Computed values

With DFT-r2SCAN, we obtain for ordered ZrAs$_{0.5}$P$_{0.5}$ (R3m) a shear modulus of 80.9 GPa, a Young's modulus of 202 GPa, a Poisson ratio of 0.25, a density of 6.15 g/cm³, a hydrostatic bulk modulus of 134 GPa and a universal anisotropy index of 0.43.